We ran r2SCAN on Co2La2Te (P63/mmc) (remark: the magnetic order is undecided) and found that its largest site-resolved magnetic moment is 1.75 Bohr magnetons, its saturation magnetization is 0.21 T, its absolute spin polarisation at the Fermi level is 27 % and its FM stabilisation energy against the most favourable competing order is 2 meV per magnetic atom. When NaTl-type InNa (-1.2% biaxial strain in the (001) plane) is calculated with PBEsol, the electronic DOS in a window of about ±0.2 eV centered on the Fermi energy is 0.229 states/eV per atom, the average Fermi velocity is 7.436 10⁵ m/s, the ħω_p (directional average) is 3.737 eV, the unscreened plasma energy in the basal plane is 3.648 eV, the intraband plasma frequency ωp (E ∥ c) is 3.910 eV and the (ρλ)_avg over directions is 29.12 10⁻¹⁶ Ω m². When Cd(IO3)2 (P21) is calculated with G0W0@r²SCAN (with r²SCAN's spin-orbit coupling added), the theoretical minimum direct band gap (G0W0+SOC) is 5.54 eV and the theoretical direct QP gap minus fundamental QP gap (G_0W_0, SOC included) is 0.03 eV. When AgCu2In (P-6m2) is calculated with r2SCAN, the electronic DOS in a window of about ±0.2 eV centered on the Fermi energy is 0.327 states/eV per atom, the ħω_p (directional average) is 7.824 eV, the unscreened plasma energy in the basal plane is 8.098 eV, the intraband plasma frequency ωp (E ∥ c) is 7.244 eV, the (ρλ)_avg over directions is 9.489 10⁻¹⁶ Ω m² and the basal-plane ρλ is 8.917 10⁻¹⁶ Ω m².